DFT results

We ran r2SCAN on Sc3Cu4Zn2 in C2/m and found that its CIELAB lightness is 80, its CIELAB a* is 5, its CIELAB b* (+ yellow, − blue) is 12 and its CIELAB chroma C* is 13.
We ran HSE06 on BaMg2P2 in Fddd and found that its calculated energy band gap is 1.58 eV.
We ran r2SCAN on Ce8VS17 in C2/m and found that its electron band mass is 30.00 m_0.
We ran r2SCAN on Ca2Pt9Ga6 in P6/mmm and found that its width of the hyperbolic frequency range is 0.00 eV and its average interband dielectric loss factor ε″ over the 800–2500 nm band is 21.
When PtPd3 in Cmmm is calculated with WC, the volume per atom is 14.8 A^3/atom.
We ran r2SCAN on Sc6RhZn2 in Immm and found that its ΔE_f is -0.39 eV atom⁻¹.
We ran r²SCAN+U on Li5NiO4 in Pmmn and found that its highest magnetic moment on any atom is 1.88 μB, its saturation magnetisation μ_0M_s is 0.00 T and its energetic preference for ferromagnetism over the lowest-lying alternative ordering is -3.4 meV per magnetic atom.
We ran HSE06 on Sc10CuAu in I4/mmm and found that its volume per atom is 23.2 A^3/atom.
We ran r²SCAN+rVV10 on Cs3LaSm2S6 in C2/m and found that its density of states effective mass for electrons is 1.2 m_0, its conduction-band effective DOS at 300 K is 3.4e+19 cm⁻³, its splitting between the lowest and second-lowest conduction bands is 0.47 eV, its hole effective mass is 1.2 m_0, its m_h* (DOS) is 2.3 m_0 and its effective valence band density of states (300 K) is 8.7e+19 cm⁻³.
When Li3AlGeO5 in Pna21 is calculated with r2SCAN, the stiffness matrix element C44 is 59.0 GPa, the stiffness matrix element C55 is 50.7 GPa and the stiffness matrix element C66 is 50.9 GPa.
When Ti at the Si position complexed with Ge at the Si position in beta-Si3N4 is calculated with HSE06 (remark: Ge_Si–Ti_Si(-3) has rearranged away from the named sites; some electrons of Ge_Si–Ti_Si(-3) may be the host's own), the binding energy for Fermi energy at the conduction band edge (energy cost of separating the pair) is -0.97 eV.
We ran r2SCAN on Sr4PdGa in C2/c and found that its ρλ product along the least favorable axis is 51.0 ×10⁻¹⁶ Ω m² and its charge-current spin polarization P_j is 7 %.